r2SCAN+rVV10 predicts that OsLaI (space group P-3m1, no. 164) has a cell volume V (Z = 2) of 189.8 Å³ and a volume per atom of 31.64 Å³.
r2SCAN predicts that NaCa2IO6 (space group P21/c) has a unit-cell volume (20 atoms) of 253.4 Å³.